DFT results

With r2SCAN shifted to the HSE06 gap, we obtain for Ba₂Hg(BO₃)₂ in C2/m, no. 12 a refractive index n (λ → ∞) of 1.86, an ion-clamped dielectric constant of 3.46, a refractive index n (λ = 589 nm) of 1.90, a zero-frequency electronic birefringence Δn(0) of 0.060, a birefringence at 589 nm of 0.075 and an Abbe number of 34.

Calculations on the indium aluminum antimonide In₅AlSb₆ in P4̄m2, no. 115 with DFT-PBEsol (remark: without LO-TO splitting) yield a maximum zone-center phonon frequency (no LO-TO splitting) of 298 cm⁻¹.

Calculations on the barium iridium oxide BaIrO₄ in P1̄, no. 2 with DFT-r2SCAN yield a me* at 36° from the ab-plane normal of 8.5 m0 and a conduction-band effective mass at 35° to the b direction of 35 m0.

With DFT-r2SCAN, we obtain for the lutetium iron germanide LuFe₂Ge₂ in I4/mmm, no. 139 a ΔEf of -0.42 eV atom⁻¹.